First-principles data

compound & space group & method & remark & barrier to splitting adsorbed NH3 in r2SCAN [eV] & barrier to splitting gaseous NH3 in r2SCAN [eV] & energy of NH3's fragments side by side in r2SCAN [eV] & transition-state energy for splitting NH3 in r2SCAN [eV] \\
\hline
(001) La2CoSb4 surface & P-4m2, tetragonal & r2SCAN meta-GGA & on the La side of (001), nearest to La and Sb & 1.16 & 0.50 & -0.23 & 0.504 \\